Simulation summary

CaYbH2Cl2 (P4mm, tetragonal)
functional: r2SCAN shifted to the HSE06 gap
ordinary index no at 589 nm (E ⊥ c): 2.06
refractive index nc at 589 nm: 2.00

K3PuBr7 (Cm)
functional: r2SCAN+rVV10 shifted to the HSE06 gap
589 nm refractive index along an indicatrix axis inclined at 33° to a: 0.67
refractive index n for 589 nm light polarised at 47° to the c axis: 1.69
RI at 589 nm (along b): 1.97

TlBiS2 (R-3m, rhombohedral)
functional: r2SCAN+rVV10 shifted to the HSE06 gap
ordinary index no at 589 nm (E ⊥ c): 4.31
refractive index nc at 589 nm: 4.56

SrNb10SiO19 (P63, hexagonal)
functional: r2SCAN shifted to the HSE06 gap
ordinary index no at 589 nm (E ⊥ c): 3.25
refractive index nc at 589 nm: 2.88

KNiRuCl6 (P312)
functional: r2SCAN+U+rVV10 shifted to the HSE06 gap
ordinary index no at 589 nm (E ⊥ c): 2.02
refractive index nc at 589 nm: 1.87

C8H8N2 (P212121, orthorhombic)
functional: r2SCAN+rVV10 shifted to the HSE06 gap
refractive index at 589 nm for light polarized along a: 1.86
RI at 589 nm (along b): 1.77
refractive index nc at 589 nm: 2.05

Sr3BiAs (Pmmn, orthorhombic)
functional: r2SCAN+rVV10 shifted to the HSE06 gap
refractive index at 589 nm for light polarized along a: 3.43
RI at 589 nm (along b): 3.98
refractive index nc at 589 nm: 4.10

SrCuSi4O10 (P4/ncc)
functional: r2SCAN shifted to the HSE06 gap
ordinary index no at 589 nm (E ⊥ c): 1.58
refractive index nc at 589 nm: 1.55
measured: refractive index 1.63 (wesselsite, at 589 nm, in the basal plane), refractive index 1.59 (wesselsite, at 589 nm, along c)

C34H38N4O2 (P-1)
functional: r2SCAN+rVV10 shifted to the HSE06 gap
589 nm refractive index along an indicatrix axis inclined at 45° to a: 0.00
refractive index n for 589 nm light polarised in a different direction, also at 45° to [100]: 1.51
n(589 nm) at 24° from the b axis: 2.00

Tl(SO4)(OH) (P1)
functional: r2SCAN shifted to the HSE06 gap
589 nm refractive index along an indicatrix axis inclined at 27° to a: 1.81
n(589 nm) at 27° from the b axis: 1.83
refractive index n for 589 nm light polarised at 38° to the c axis: 1.86

CsMnMoCl6 (P312, trigonal)
functional: r2SCAN+U+rVV10 shifted to the HSE06 gap
ordinary index no at 589 nm (E ⊥ c): 1.77
refractive index nc at 589 nm: 1.76

Tl2NiPd3Se6 (P-3m1, trigonal)
functional: r2SCAN shifted to the HSE06 gap
ordinary index no at 589 nm (E ⊥ c): 4.26
refractive index nc at 589 nm: 3.98

Cs3Rb3Bi2 (P3m1, trigonal)
functional: r2SCAN+rVV10 shifted to the HSE06 gap
ordinary index no at 589 nm (E ⊥ c): 2.35
refractive index nc at 589 nm: 2.55

HoBi2O4I (P4/mmm, tetragonal)
functional: r2SCAN shifted to the HSE06 gap
ordinary index no at 589 nm (E ⊥ c): 2.59
refractive index nc at 589 nm: 2.48

CsNpO4 (P4/mmm, tetragonal)
functional: r2SCAN shifted to the HSE06 gap with spin–orbit coupling
ordinary index no at 589 nm (E ⊥ c): 2.44
refractive index nc at 589 nm: 2.05

Cu3CdCl8 (C2/m, monoclinic)
functional: r2SCAN+rVV10 shifted to the HSE06 gap
index of refraction for 589 nm light polarized perpendicular to the bc-plane: 1.83
refractive index nc at 589 nm: 2.16
RI at 589 nm (along b): 2.19

NaCaInBr6 (P-31c, trigonal)
functional: r2SCAN+rVV10 shifted to the HSE06 gap
ordinary index no at 589 nm (E ⊥ c): 1.90
refractive index nc at 589 nm: 1.89

CsRuH2Cl8 (C2/m, monoclinic)
functional: r2SCAN+rVV10 shifted to the HSE06 gap
589 nm refractive index along an indicatrix axis inclined at 28° to a: 1.73
refractive index n for 589 nm light polarised at 25° to the c axis: 2.56
n(589 nm) at 30° from the b axis: 2.81

AsOF (P21, monoclinic)
functional: r2SCAN+rVV10 shifted to the HSE06 gap
refractive index at 589 nm for light polarized almost perpendicular to the bc plane: 1.72
refractive index n for 589 nm light polarised at 3° to the c axis: 1.77
RI at 589 nm (along b): 1.80

Nd2(CN2)3 (C2/m, monoclinic)
functional: r2SCAN shifted to the HSE06 gap
RI at 589 nm (along b): 1.81
589 nm refractive index along an indicatrix axis inclined at 3° to a: 1.86
refractive index approximately perpendicular to (001) at a wavelength of 589 nm: 2.63

NH4CH2O2N (Ibam)
functional: r2SCAN+rVV10 shifted to the HSE06 gap
refractive index at 589 nm for light polarized along a: 1.62
RI at 589 nm (along b): 1.63
refractive index nc at 589 nm: 1.47

BaP3 (C2/m)
functional: r2SCAN shifted to the HSE06 gap
589 nm refractive index along an indicatrix axis inclined at 32° to a: 3.32
RI at 589 nm (along b): 3.70
refractive index n for 589 nm light polarised at 45° to the c axis: 3.81

Rb2TiBr2Cl4 (I4/mmm, tetragonal)
functional: r2SCAN+rVV10 shifted to the HSE06 gap
ordinary index no at 589 nm (E ⊥ c): 2.01
refractive index nc at 589 nm: 2.12

ZnAuF5 (P-1)
functional: r2SCAN shifted to the HSE06 gap
589 nm refractive index along an indicatrix axis inclined at 44° to a: 1.52
refractive index n for 589 nm light polarised at 45° to the c axis: 1.79
refractive index at 589 nm in another direction 45° from the c axis: 1.82